r2SCAN predicts that trechmannite (AgAsS₂) (T = 300 K) has an ω at 50% κph accumulation (100 nm grains) of 22 cm^-1 and an ω at 90% κph accumulation (100 nm grains) of 53 cm^-1.